Computed values

compound	symmetry	method	volume of the conventional unit cell [Å³]	number of formula units Z
IrPtCuAl	Pmmm, #47	optB88-vdW	55.67	1